When copper tungsten selenide (space group No. 121) is calculated with r2SCAN meta-GGA, the total magnetic moment is 0.00 μB per formula unit.
We ran TPSS on lanthanum bismuth iron oxide (La2BiFeO6) (space group No. 187) (remark: another spin order may be lower) and found that its total magnetic moment is 4.44 μB per formula unit.
We ran r²SCAN+rVV10 on GeSiN2S (space group P21/c) and found that its total magnetic moment is 0.00 μB per formula unit.
When Mg2AlB4 (space group Immm) is calculated with r2SCAN meta-GGA, the total magnetic moment is 0.00 μB per formula unit.